At the r2SCAN+U+rVV10 level, V2Te2O7F2 (P-1) shows a nearest neighbours (V–O) of 1.61 Å, a nearest neighbours (Te–O) of 1.88 Å and a nearest neighbours (V–F) of 1.94 Å.
At the r²SCAN level, NiLaGeSi (Cmcm) shows a nearest neighbours (Ni–Si) of 2.34 Å, a nearest neighbours (Ni–Ge) of 2.40 Å and a nearest neighbours (La–Si) of 3.15 Å.
According to r²SCAN, RuCoLaGe2 (I-4m2) has a nearest neighbours (Co–Ge) of 2.40 Å, a nearest neighbours (Ru–Ge) of 2.40 Å and a nearest neighbours (La–Ge) of 3.26 Å.
At the r2SCAN+rVV10 level, Y4AsTe2S (P2/m) shows a nearest neighbours (Y–S) of 2.78 Å, a nearest neighbours (Y–As) of 2.82 Å and a nearest neighbours (Y–Te) of 3.10 Å.
According to r²SCAN, Sc12ZnAl3 (P4/mmm) has a nearest neighbours (Sc–Sc) of 3.11 Å, a nearest neighbours (Sc–Zn) of 3.11 Å and a nearest neighbours (Sc–Al) of 3.12 Å.
According to r²SCAN, UMg2Na2S6 (C2/m) has a nearest neighbours (U–S) of 2.55 Å, a nearest neighbours (Mg–S) of 2.60 Å and a nearest neighbours (Na–S) of 2.87 Å.
At the r²SCAN level, Ba2AuIn4Ge3 (P-4m2) shows a nearest neighbours (In–Ge) of 2.75 Å, a nearest neighbours (Au–In) of 2.80 Å and a nearest neighbours (Ba–Au) of 3.59 Å.
At the r2SCAN+rVV10 level, CuBa2O2Br (R-3m) shows a nearest neighbours (Cu–O) of 1.79 Å, a nearest neighbours (Ba–O) of 2.57 Å and a nearest neighbours (Ba–Br) of 3.43 Å.
According to r²SCAN, AlPd2Ca (Pmmn) has a nearest neighbours (Pd–Al) of 2.54 Å and a nearest neighbours (Ca–Pd) of 3.09 Å.
According to r2SCAN+rVV10, (C2H6OS)(CH2Cl2) (P-1) has a nearest neighbours (C–H) of 1.09 Å, a nearest neighbours (O–S) of 1.51 Å and a nearest neighbours (C–Cl) of 1.78 Å.
At the r²SCAN level, CoEr3Si3 (C2/m) shows a nearest neighbours (Co–Si) of 2.34 Å, a nearest neighbours (Si–Si) of 2.49 Å and a nearest neighbours (Er–Si) of 2.84 Å.
At the r2SCAN+rVV10 level, C30H24CdN4O8 (P-1) shows a nearest neighbours (Cd–O) of 2.29 Å.